First-principles data

PdKPS4 (space group P4_2/mnm); r2SCAN+rVV10; convex hull distance ΔE_hull: 8 meV per atom; cohesive energy: 3.75 eV/atom; crystallographic density D_x: 2.65 g/cm^3
ZrLiRbBr6 (space group P-31c); r2SCAN+rVV10; convex hull distance ΔE_hull: 46 meV per atom; cohesive energy: 3.65 eV/atom; crystallographic density D_x: 3.57 g/cm^3
CuPtTeO6 (space group C2/c); r²SCAN; convex hull distance ΔE_hull: 22 meV per atom; cohesive energy: 4.01 eV/atom; crystallographic density D_x: 7.87 g/cm^3; formation enthalpy with spin-orbit coupling: -0.802 eV/atom
Cu2In2O5 (space group P2/c); r2SCAN+U; convex hull distance ΔE_hull: 10 meV per atom; crystallographic density D_x: 6.77 g/cm^3
Ce2N2S (space group P-3m1); r²SCAN; convex hull distance ΔE_hull: 0.0 meV per atom; cohesive energy: 6.06 eV/atom; crystallographic density D_x: 6.35 g/cm^3
FeCoP4O12 (space group C2/c); r2SCAN+U; convex hull distance ΔE_hull: 0.0 meV per atom; crystallographic density D_x: 3.30 g/cm^3
TaGaCaO5 (space group C2/c); r²SCAN; convex hull distance ΔE_hull: 6 meV per atom; cohesive energy: 6.32 eV/atom; crystallographic density D_x: 5.94 g/cm^3; formation enthalpy with spin-orbit coupling: -2.932 eV/atom
ZrAuTlTe3 (space group P2_1/m); r2SCAN+rVV10; convex hull distance ΔE_hull: 0.0 meV per atom; cohesive energy: 3.93 eV/atom; crystallographic density D_x: 8.25 g/cm^3; formation enthalpy with spin-orbit coupling: -0.623 eV/atom